DFT results

| Crystal | Space group | Theory | Estimated depth of the Ce³⁺ 5d level below the conduction band edge [eV] |
|---|---|---|---|
| gamma-O7Si2Y2 | - | r²SCAN+U, at the ground state's structure | 0.70 |
| BClN2Sr2 | Pnma | r²SCAN+U, at the ground state's structure | 0.55 |